First-principles data

Crystal	Space group	Method	Remark	Result
Ba4SrAu2S7O	Cm	HSE	-	unit-cell volume 795.2 Å³; number of atoms in the cell 30; volume per atom 26.51 Å³
Ti3Nb3Sb2	R32	r²SCAN	-	unit-cell volume (hexagonal axes, 24 atoms) 431.8 Å³
Mg2Ni5GaB2	P4/mbm	r²SCAN	-	unit-cell volume 218.2 Å³; number of formula units Z 2; volume per atom 10.91 Å³
K8BaTe6	I-42m	r2SCAN+rVV10	-	unit-cell volume 1148 Å³; number of atoms in the cell 30
KGaAsH	P3m1	PET-OMAD-S (machine-learned potential)	-	unit-cell volume 84.17 Å³; number of formula units Z 1
BaAuGa2	Cmcm	r²SCAN	-	unit-cell volume (16 atoms) 396.9 Å³
Lu2TaNbO8	I-4	AM05	-	unit-cell volume (24 atoms) 283.5 Å³; volume per atom 11.81 Å³
Au7Zn2Ga	C2/c	r²SCAN	-	unit-cell volume 670.0 Å³; number of atoms in the cell 40
Bi2IrO5	Immm	r2SCAN+rVV10	-	unit-cell volume (16 atoms) 216.2 Å³
Li2TlAsBr6	R-3	r²SCAN	-	unit-cell volume (hexagonal axes, 30 atoms) 932.2 Å³
YBiS3	P21/m	r2SCAN+rVV10	-	unit-cell volume (10 atoms) 268.6 Å³
InSn2(PO4)2F5	P21/c	r²SCAN	-	unit-cell volume (36 atoms) 524.9 Å³; volume per atom 14.58 Å³
W2S3Se	P3m1	vdW-DF2	-	unit-cell volume 125.8 Å³; number of formula units Z 1
In4GaP5	Cm	MACE-MPA-0+D3(BJ) (machine-learned potential)	-	unit-cell volume 497.0 Å³; number of formula units Z 2; volume per atom 24.85 Å³
NaCu3Hf2O6	P63/mcm	r2SCAN+U	-	unit-cell volume (24 atoms) 326.9 Å³
Ag5Te2Br	Pnma	r²SCAN	-	unit-cell volume (Z = 8) 1554 Å³; volume per atom 24.28 Å³
cubic LaAlO3	Pm-3m	r²SCAN	-	unit-cell volume 54.15 Å³; number of atoms in the cell 5
chalcopyrite MgSiP2	-	B3LYP	-	unit-cell volume 341.3 Å³; number of formula units Z 4
V4SiB4	Immm	GGA-PBE	-	unit-cell volume 169.6 Å³; number of formula units Z 2; volume per atom 9.420 Å³
AgZn2AlSe4	I-42m	HSE	-	unit-cell volume (16 atoms) 383.2 Å³
K2P4S7	C2/c	r²SCAN	-	unit-cell volume 1333 Å³; number of atoms in the cell 52
Bi3S4Cl	P21/m	r²SCAN	-	unit-cell volume 528.5 Å³; number of atoms in the cell 16
Mg6SeS5	P-62m	LDA	-	unit-cell volume (12 atoms) 212.8 Å³
SbNH3Cl7	P1	r²SCAN	-	unit-cell volume (12 atoms) 260.2 Å³
Ti2W2NiCu3	I4mm	EAM (force field)	doubtful: it relaxed to a cell whose proportions differ from the given one's by over 8%	unit-cell volume (16 atoms) 230.6 Å³; volume per atom 14.41 Å³
RbLuW2O8	Pbcn	HSE	-	unit-cell volume (Z = 4) 786.7 Å³
TiO2	C2/m	r²SCAN	-	unit-cell volume 780.0 Å³; number of formula units Z 20
HfTaSi	Ima2	r²SCAN	-	unit-cell volume (12 atoms) 205.5 Å³
Ni(CN)2	Fmm2	r²SCAN	-	unit-cell volume 325.2 Å³; number of formula units Z 4; volume per atom 16.26 Å³
MoH	P63/mmc	GGA-PBE	-	unit-cell volume (Z = 2) 35.28 Å³; volume per atom 8.820 Å³
Co3Al	I4/mmm	r²SCAN	-	unit-cell volume 90.57 Å³; number of formula units Z 2; volume per atom 11.32 Å³
W	Cccm	r²SCAN	-	unit-cell volume 195.8 Å³; number of atoms in the cell 12